Within GGA-PBE, orthorhombic HfZrSi4 (Pmma) is found to have a unit cell volume (12 atoms) of 199.1 Å³.